Calculated properties

HSE06 run on tetragonal In1 Nb1 O4 (I-4m2) finished: unit-cell volume = 165.9 Å³, number of formula units Z = 2, volume per atom = 13.82 Å³
PBEsol run on fcc La (Fm-3m) finished: cell volume (4 atoms) = 134.9 Å³
LDA run on tetragonal Al2 As2 Ga1 Sb1 (I-4m2) finished: volume of the unit cell = 291.3 Å³, number of atoms in the cell = 12
PBEsol run on La2CoPtO6 (P21/c) finished: volume of the conventional unit cell (20 atoms) = 245.4 Å³
r²SCAN run on tetragonal Be1 F5 Na3 (P4/ncc) finished: unit-cell volume = 429.5 Å³, number of atoms in the cell = 36
r²SCAN run on tetragonal Ca1 In1 Mg1 (P4/nmm) finished: unit cell volume (6 atoms) = 167.3 Å³
r²SCAN run on BeAl2O4 (Pnma) finished: conventional cell volume (28 atoms) = 227.4 Å³
SG4 run on GaBiTeSe (Cm) finished: unit cell volume = 643.6 Å³, number of formula units Z = 6
PBEsol run on trigonal Co2 Rh3 Ru1 (P3m1) finished: conventional cell volume = 75.52 Å³, number of atoms in the cell = 6
r²SCAN+U+rVV10 run on orthorhombic Br3 Cl3 W2 (Pmma) finished: unit-cell volume = 442.2 Å³, number of atoms in the cell = 16
r²SCAN run on hexagonal C1 Ta1 V2 (P63/mmc) finished: cell volume V (8 atoms) = 101.8 Å³, volume per atom = 12.73 Å³
PBEsol run on monoclinic Ag4 Se4 Si1 (Cm) finished: cell volume V (Z = 2) = 388.6 Å³, volume per atom = 21.59 Å³
r²SCAN run on cubic Au1 Pt1 Ti6 (Pm-3) finished: conventional cell volume = 129.0 Å³, number of formula units Z = 1, volume per atom = 16.12 Å³
PET-MAD-S 1.6 (machine-learned potential) run on orthorhombic O8 Sn3 Ti1 (Immm) finished: conventional cell volume = 280.4 Å³, number of atoms in the cell = 24, volume per atom = 11.68 Å³
r²SCAN run on hexagonal K1 P1 Zn1 (P-6m2) finished: cell volume (3 atoms) = 72.73 Å³
r²SCAN run on Ho2PdTl2In6 (P4/mmm) finished: conventional cell volume = 263.7 Å³, number of atoms in the cell = 11
r²SCAN+rVV10 run on orthorhombic Cu1 Na1 Se3 Zr1 (Pnma) finished: unit-cell volume = 526.3 Å³, number of atoms in the cell = 24
r²SCAN run on B2 LuAu (Pm-3m) finished: unit cell volume (2 atoms) = 43.07 Å³
EAM (force field) run on Cu5PtNi2 (I4/mmm) finished: unit-cell volume = 184.6 Å³, number of formula units Z = 2, volume per atom = 11.54 Å³
MACE-MPA-0 (machine-learned potential) run on rhombohedral As1 Ga1 In1 Sb1 (R3m) finished: conventional cell volume (hexagonal axes) = 356.8 Å³, number of atoms in the cell = 12, volume per atom = 29.73 Å³
r²SCAN+rVV10 run on cubic Cl6 Mn1 Rb2 (Fm-3m) finished: unit-cell volume = 925.2 Å³, number of formula units Z = 4, volume per atom = 25.70 Å³
r²SCAN run on rhombohedral Fe1 O6 Sc3 (R-3) (remark: not the ground state) finished: unit cell volume (hexagonal axes) = 690.3 Å³, number of atoms in the cell = 60
r²SCAN run on tetragonal Ca1 Ge2 Pd1 Pt1 (I-4m2) finished: conventional cell volume = 187.8 Å³, number of formula units Z = 2
r²SCAN run on orthorhombic B13 C1 Li1 Mg1 (Ima2) finished: cell volume = 468.5 Å³, number of atoms in the cell = 64
r²SCAN+SOC run on trigonal In3 Pd2 (P-3m1) finished: unit cell volume = 99.75 Å³, number of formula units Z = 1
PBE run on RuCoIr2Si8 (P2/m) finished: volume of the unit cell (12 atoms) = 177.8 Å³
HSEsol run on CaLaFe2C2 (Imma) finished: conventional cell volume = 389.7 Å³, number of formula units Z = 4, volume per atom = 16.24 Å³
N12 run on tetragonal Co1 Ir1 Mo2 (I4/mmm) finished: unit cell volume = 109.3 Å³, number of atoms in the cell = 8
r²SCAN run on chalcopyrite AgAlTe2 finished: cell volume (Z = 4) = 490.9 Å³, volume per atom = 30.68 Å³
PBE run on antiperovskite Nd3PbN (Pm-3m) finished: cell volume (5 atoms) = 128.2 Å³
PBEsol run on rhombohedral Sc4 Se1 Te7 Tl4 (R3m) finished: cell volume V (hexagonal axes, 48 atoms) = 1419 Å³
r²SCAN+U run on monoclinic Nd3 Ni2 O9 Ta1 (P21/c) finished: unit cell volume = 741.0 Å³, number of atoms in the cell = 60